Computed values

At the HSE06 hybrid DFT level, a randomly mixed alloy of Zn₀.₅Be₀.₅SiN₂ in Pna2₁ shows a computed electronic band gap E_g with SOC included of 6.02 eV, a computed direct band gap of 6.14 eV and a computed band-gap bowing of 1.84 eV.

According to r2SCAN with HSE06 band edges, La_In in orthorhombic InLa₃O₆ in Cmc2₁ (remark: further charges may be stable) has a transition level ε(0/+1) measured from the VBM of 0.90 eV, a transition level ε(0/+1) measured down from the CBM of 3.38 eV and a transition level ε(-2/0) measured from the VBM of 3.67 eV.

According to r2SCAN meta-GGA, orthorhombic Co₃FePt₄ in Pmma has a cell volume per atom of 14 Å^3/atom.

According to r2SCAN+SOC, AgScTe2 in P-4m2 has a split-off energy Δ_so of 0.41 eV, a valence-band spin splitting of 13 meV, a k-linear spin-splitting coefficient of the valence band of 0.31 eV Å, a spin-orbit-induced spin splitting in the conduction band of 5 meV and a k-linear conduction-band spin-splitting coefficient of 0.14 eV Å.

According to r2SCAN+rVV10, monoclinic PuRb₂S₄Y in P2/m has a saturation magnetization of 0.26 T.

At the r2SCAN meta-GGA level, neutral Au_La (14-fold site) in tetragonal AuLa₅Pd₂ in I4/mcm (32-atom simulation cell) shows a near-Fermi-level density of states (DOS, window half-width ≈ 0.4 eV) of 1.062 states/eV per atom.

At the r2SCAN+SOC level, FeCo3 in Pm-3m shows an orbital moment of Fe for a-axis magnetisation of 0.046 μB and an orbital moment of Co for a-axis magnetisation of 0.071 μB.

According to r2SCAN meta-GGA, monoclinic Cl₆CrIn in C2 has a modulus of rigidity of 8 GPa and a tensile modulus of 19 GPa.

According to r2SCAN meta-GGA, hexagonal AuIn₂Mg₆ in P6̄2m has an ω_p of 5.26 eV, a v_F,rms of 8.01 ×10⁵ m/s, a product of electrical resistivity ρ and carrier mean free path λ of 15.4 ×10⁻¹⁶ Ω m², an ω_p,min of 4.76 eV, an ω_p,max of 6.14 eV and a resistivity × MFP along the best axis of 12.4 ×10⁻¹⁶ Ω m².

According to r2SCAN shifted to the HSE06 gap, KBiF6 in Ia-3 has a refractive index n (λ → ∞) of 1.48, an electronic contribution to the dielectric constant of 2.20, a refractive index at 589 nm of 1.50, an Abbe number V_d of 45, a direct-transition absorption onset at α = 1 × 10⁴ cm⁻¹ of 5.67 eV and a computed absorption edge offset above E_g of 0.27 eV.

According to r2SCAN meta-GGA, Co8Cu in I4/mmm has a net magnetic moment μ of 1.6 μB per atom.

According to r2SCAN meta-GGA, triclinic As₂Cu₅O₁₂ in P1̄ has a 24 component of the elastic stiffness tensor in Voigt notation of 4.5 GPa, a 25 component of the elastic stiffness tensor in Voigt notation of 11.9 GPa, a 26 component of the elastic stiffness tensor in Voigt notation of 5.3 GPa, a 34 component of the elastic stiffness tensor in Voigt notation of -12.5 GPa, a 35 component of the elastic stiffness tensor in Voigt notation of 35.9 GPa and a 36 component of the elastic stiffness tensor in Voigt notation of 0.4 GPa.

At the r2SCAN meta-GGA level, hexagonal AgAl₃CuLa in P6̄m2 (constrained to the LaAgCuZn₃ lattice) shows a phonon-limited in-plane resistivity ρ_ab at 300 K of 14.08 μΩ·cm, a c-axis resistivity due to electron-phonon scattering at 300 K of 16.90 μΩ·cm, a λ_e-ph of 0.243 and an electron MFP at 300 K of 14.16 nm.

At the r2SCAN meta-GGA level, a neutral Ag vacancy in SrAg2Si2 in I4/mmm (Ag-rich) shows an unrelaxed E_form of 1.27 eV and a change in total magnetic moment of 0.0 μB.

At the r2SCAN+rVV10 level, hexagonal NbSe₄V in P6̄m2 shows an average net Bader charge per Nb atom of 1.51 e, an average net Bader charge per V atom of 1.38 e and an average net Bader charge per Se atom of -0.72 e.

At the r2SCAN meta-GGA level, rhombohedral InNaS₂(101̄4) surface in R3̄m (outermost layer S, subsurface NaIn, from the bulk band edges) shows a surface ionization potential of 5.7 eV.